DFT results

At the HSE level, a configurationally random alloy of HgSTe (88.1% Te) (P3_221) shows an energy of the lowest conduction band at M above the valence-band top of 1.21 eV.
At the HSE level, a configurationally random alloy of SnSeTe (25% Te) (Pnma) shows an energy gap Eg from the VBM to the CB valley at k ≈ (0, 0.3, 0.24) of 1.22 eV and an energy gap Eg from the VBM to the CB valley at k ≈ (0, 0.43, 0.1) of 1.32 eV.